{"formula": "Si: silicon with 2 C and 2 O added, structure b14e8a", "xc": "PBEsol", "energy relative to the initial configuration [eV]": -0.13}